DFT results

PET-OMat-S (machine-learned potential) run on MoW2GeC4 (space group No. 156), -1% biaxial strain in the (11-20) plane (remark: without LO-TO splitting) finished: highest zone-center phonon = 716 cm-1
MACE-MPA-0 (machine-learned potential) run on Hf3SrBaSe8 (space group No. 8) (remark: without LO-TO splitting) finished: highest zone-center phonon = 197 cm-1
PET-MAD-S 1.6 (machine-learned potential) run on Cu4Sn (space group I4/m), -0.8% biaxial strain in the (001) plane (remark: without LO-TO splitting) finished: highest zone-center phonon = 201 cm-1
LDA run on ZnPt2Rh (space group No. 65), -4.5% biaxial strain in the (001) plane (remark: without LO-TO splitting) finished: highest zone-center phonon = 272 cm-1
PBEsol run on CuPt2 (space group No. 139) (remark: without LO-TO splitting) finished: highest zone-center phonon = 233 cm-1
r2SCAN run on MoInBaKO6 (space group No. 216) (remark: without LO-TO splitting) finished: highest zone-center phonon = 831 cm-1
PET-OMat-S (machine-learned potential) run on CrZrGe (space group No. 189) (remark: without LO-TO splitting) finished: highest zone-center phonon = 285 cm-1
HSE06 run on NiCu2 (space group P-3m1) (remark: without LO-TO splitting) finished: highest zone-center phonon = 248 cm-1
N12 run on Ni4PtZr (space group No. 216) (remark: without LO-TO splitting) finished: highest zone-center phonon = 373 cm-1
r²SCAN+rVV10 run on Mg3Sb2 (space group No. 164) (remark: without LO-TO splitting) finished: highest zone-center phonon = 253 cm-1
r²SCAN+U run on ilmenite-type MnSnO3 (space group R-3) (remark: without LO-TO splitting) finished: highest zone-center phonon = 616 cm-1
PBEsol run on Pt2SrAs2 (space group No. 139) (remark: without LO-TO splitting) finished: highest zone-center phonon = 202 cm-1
r²SCAN+rVV10 run on Te3SeO8 (space group No. 2) (remark: without LO-TO splitting) finished: highest zone-center phonon = 798 cm-1
HSE06 run on AuK2Br2Cl2 (space group No. 65), -0.5% biaxial strain in the (001) plane (remark: without LO-TO splitting) finished: highest zone-center phonon = 266 cm-1
PBEsol run on CsHF (space group No. 12), -1.5% uniaxial strain along [100] (remark: without LO-TO splitting) finished: highest zone-center phonon = 4007 cm-1
rVV10 run on MgC2 (space group No. 136) (remark: without LO-TO splitting) finished: highest zone-center phonon = 1926 cm-1
r²SCAN+D4 run on Ba4As2HBr (space group No. 166), +3% biaxial strain in the (0001) plane (remark: without LO-TO splitting) finished: highest zone-center phonon = 648 cm-1
PET-OMat-S (machine-learned potential) run on AgPtMg4Ge2 (space group No. 187) (remark: without LO-TO splitting) finished: highest zone-center phonon = 303 cm-1
Stillinger-Weber (force field) run on Zn3S2Se (space group Imm2) (remark: without LO-TO splitting) finished: highest zone-center phonon = 453 cm-1
PBEsol run on AuBiS (space group P1) (remark: without LO-TO splitting) finished: highest zone-center phonon = 355 cm-1
r²SCAN+rVV10 run on BSeF (space group No. 160) (remark: without LO-TO splitting) finished: highest zone-center phonon = 1229 cm-1
r2SCAN run on Ga5FeHf (space group No. 123), -1.2% uniaxial strain along [100] (remark: without LO-TO splitting) finished: highest zone-center phonon = 313 cm-1
SevenNet-0 (machine-learned potential) run on PtNi2Ti (space group No. 123) (remark: without LO-TO splitting) finished: highest zone-center phonon = 228 cm-1
MACE-MPA-0 (machine-learned potential) run on CuPS (space group No. 31) (remark: without LO-TO splitting) finished: highest zone-center phonon = 382 cm-1